[DFT (r2SCAN)] LuNiSn₄ [#65]: principal EFG component V_zz at the Lu site = 1.53 ×10²¹ V/m², η_Q(Lu) = 0.56, Lu quadrupolar coupling constant C_Q (absolute value) = 129 MHz, max. NQR freq. (Lu) = 26.7 MHz, principal EFG component V_zz at the Ni site = 0.72 ×10²¹ V/m², η_Q(Ni) = 0.07
[DFT (r2SCAN)] Y₃Ni₂Ga₇ [#65]: principal EFG component V_zz at the Ni site = -1.65 ×10²¹ V/m², η_Q(Ni) = 0.00, Ni quadrupolar coupling constant C_Q (absolute value) = 6.46 MHz, max. NQR freq. (Ni) = 3.23 MHz
[DFT (r2SCAN)] Ag₂GaSnS₄ [#82]: principal EFG component V_zz at the Ga site = 0.37 ×10²¹ V/m², η_Q(Ga) = 0.00, Ga quadrupolar coupling constant C_Q (absolute value) = 1.52 MHz, max. NQR freq. (Ga) = 0.759 MHz, principal EFG component V_zz at the Sn site = -2.36 ×10²¹ V/m², η_Q(Sn) = 0.00
[r2SCAN+rVV10] RbAtF [#139]: principal EFG component V_zz at the F site = 3.25 ×10²¹ V/m², η_Q(F) = 0.00
[r2SCAN+rVV10] CsKEu2I6 [Amm2]: principal EFG component V_zz at the Cs site = 5.75 ×10²¹ V/m², η_Q(Cs) = 0.80, Cs quadrupolar coupling constant C_Q (absolute value) = 0.477 MHz, max. NQR freq. (Cs) = 0.095 MHz, principal EFG component V_zz at the K site = 0.85 ×10²¹ V/m², η_Q(K) = 0.05
[DFT (r2SCAN)] LaAuZn [#62]: principal EFG component V_zz at the La site = 4.49 ×10²¹ V/m², η_Q(La) = 0.53, La quadrupolar coupling constant C_Q (absolute value) = 22.4 MHz, max. NQR freq. (La) = 4.66 MHz, principal EFG component V_zz at the Zn site = 6.55 ×10²¹ V/m², η_Q(Zn) = 0.00
[DFT (r2SCAN)] ThCo₂GeC [#63]: principal EFG component V_zz at the C site = -2.40 ×10²¹ V/m², η_Q(C) = 0.36
[DFT (r2SCAN)] Y₆Mg₂₃Sb [#225]: principal EFG component V_zz at the Sb site = 0.00 ×10²¹ V/m²
[DFT (r2SCAN)] Y₂CuAu [#11]: principal EFG component V_zz at the Cu site = 3.60 ×10²¹ V/m², η_Q(Cu) = 0.74, Cu quadrupolar coupling constant C_Q (absolute value) = 19.1 MHz, max. NQR freq. (Cu) = 10.4 MHz
[DFT (r2SCAN)] KTlTeF₆ [#163]: principal EFG component V_zz at the K site = 1.87 ×10²¹ V/m², η_Q(K) = 0.00, K quadrupolar coupling constant C_Q (absolute value) = 2.73 MHz, max. NQR freq. (K) = 1.36 MHz, principal EFG component V_zz at the Tl site = 5.50 ×10²¹ V/m², η_Q(Tl) = 0.00
[r2SCAN+U] Li4MnSi2O7 [Cc]: principal EFG component V_zz at the Mn site = 2.20 ×10²¹ V/m², η_Q(Mn) = 0.48, Mn quadrupolar coupling constant C_Q (absolute value) = 17.5 MHz, max. NQR freq. (Mn) = 5.05 MHz
[DFT (r2SCAN)] V2Cr3 [I4/mmm]: principal EFG component V_zz at the V site = 0.05 ×10²¹ V/m², η_Q(V) = 0.00, V quadrupolar coupling constant C_Q (absolute value) = 0.059 MHz, max. NQR freq. (V) = 0.013 MHz
[DFT (r2SCAN)] Na₂ErWO₄(PO₄) [#73]: principal EFG component V_zz at the P site = 1.47 ×10²¹ V/m², η_Q(P) = 0.17
[DFT (r2SCAN)] SrMg₂GeSi [#107]: principal EFG component V_zz at the Si site = 3.86 ×10²¹ V/m², η_Q(Si) = 0.00
[r2SCAN+rVV10] Cs₂KAcBr₆ [#14]: principal EFG component V_zz at the Cs site = -2.30 ×10²¹ V/m², η_Q(Cs) = 0.40, Cs quadrupolar coupling constant C_Q (absolute value) = 0.190 MHz, max. NQR freq. (Cs) = 0.040 MHz, principal EFG component V_zz at the K site = 0.54 ×10²¹ V/m², η_Q(K) = 0.30
[DFT (r2SCAN)] Lu4N2S3 [C2/m]: principal EFG component V_zz at the N site = -2.02 ×10²¹ V/m², η_Q(N) = 0.04, N quadrupolar coupling constant C_Q (absolute value) = 0.999 MHz, max. NQR freq. (N) = 0.759 MHz
[DFT (r2SCAN)] Fe₂Pd₃ [#63]: principal EFG component V_zz at the Fe site = 0.64 ×10²¹ V/m², η_Q(Fe) = 0.07
[r2SCAN+rVV10] Ag₂HgSeI₂ [#36]: principal EFG component V_zz at the Ag site = -3.27 ×10²¹ V/m², η_Q(Ag) = 0.82, principal EFG component V_zz at the Se site = -23.7 ×10²¹ V/m², η_Q(Se) = 0.32, principal EFG component V_zz at the I site = 6.24 ×10²¹ V/m², η_Q(I) = 0.95
[DFT (r2SCAN)] Zr6CrSn2 [P-62m]: principal EFG component V_zz at the Cr site = 6.38 ×10²¹ V/m², η_Q(Cr) = 0.00, Cr quadrupolar coupling constant C_Q (absolute value) = 23.1 MHz, max. NQR freq. (Cr) = 11.6 MHz, principal EFG component V_zz at the Sn site = 11.6 ×10²¹ V/m², η_Q(Sn) = 0.03
[DFT (r2SCAN)] Y₂MgPdO₆ [#148]: principal EFG component V_zz at the O site = 10.1 ×10²¹ V/m², η_Q(O) = 0.27, O quadrupolar coupling constant C_Q (absolute value) = 6.27 MHz, max. NQR freq. (O) = 1.86 MHz
[DFT (r2SCAN)] YRuCu [Cmcm]: principal EFG component V_zz at the Cu site = -5.80 ×10²¹ V/m², η_Q(Cu) = 0.88, Cu quadrupolar coupling constant C_Q (absolute value) = 30.9 MHz, max. NQR freq. (Cu) = 17.3 MHz
[DFT (r2SCAN)] orthorhombic perovskite PrInO₃: principal EFG component V_zz at the In site = -2.33 ×10²¹ V/m², η_Q(In) = 0.92, In quadrupolar coupling constant C_Q (absolute value) = 43.5 MHz, max. NQR freq. (In) = 6.72 MHz
[DFT (r2SCAN)] Mg3MnH7 [P63/mmc]: principal EFG component V_zz at the Mn site = 2.11 ×10²¹ V/m², η_Q(Mn) = 0.00, Mn quadrupolar coupling constant C_Q (absolute value) = 16.8 MHz, max. NQR freq. (Mn) = 5.05 MHz
[DFT (r2SCAN)] CaAg₆Ga₂ [#123]: principal EFG component V_zz at the Ca site = 0.41 ×10²¹ V/m², η_Q(Ca) = 0.00, Ca quadrupolar coupling constant C_Q (absolute value) = 0.403 MHz, max. NQR freq. (Ca) = 0.086 MHz, principal EFG component V_zz at the Ga site = -1.87 ×10²¹ V/m², η_Q(Ga) = 0.00